- SbSiSe$_3$ (R-3), hole-type charge carriers: HSE06 with spin–orbit coupling maximum PF/τ at 300 K 5.1 ×10¹⁰ W/(m K² s), maximum PF/τ at 600 K 15 ×10¹⁰ W/(m K² s), maximum PF/τ at 900 K 30 ×10¹⁰ W/(m K² s)